Calculated properties

[r2SCAN+rVV10] C₂₂H₁₅ClN₂ (No. 2): electron effective mass = 13.00 m0
[r²SCAN] BiGa₃(BO₃)₄ (No. 155), temperature: 300 K: κ_lat (a axis) = 5.7 W/(m·K), phonon thermal conductivity along b = 5.7 W/(m·K), lattice thermal conductivity along [001] = 6.5 W/(m·K)
[r2SCAN + SOC] anti-K2NiF4-type Ba₄Bi₂O (remark: The undoped crystal's own electrons and holes change the coefficient by 10 μV/K or more up to 10¹⁸ per cm³ at 600 K and up to 10¹⁹ at 900 K, and the second set's often at heavier doping and lower temperature too. Those values hang on the gap, and on giving electrons and holes the same relaxation time. r2SCAN usually makes a gap too narrow. HSE06 gives these bands a gap of 0.48 eV): intrinsic Seebeck coefficient along the a axis at 300 K = 81 μV K⁻¹, intrinsic Seebeck coefficient along the a axis at 600 K = 43 μV K⁻¹, intrinsic Seebeck coefficient along the a axis at 900 K = 21 μV K⁻¹, intrinsic Scc(300 K) = -500 μV K⁻¹, intrinsic Scc(600 K) = -350 μV K⁻¹, intrinsic Scc(900 K) = -240 μV K⁻¹
[PET-OMat-S (machine-learned potential)] Ta-Mo-Co compound Ta₂MoCo₉ (No. 164), neutral vacancy on the Ta sublattice (V_Ta), 36-atom cell, chemical potentials of the pure elements: formation enthalpy = 3.93 eV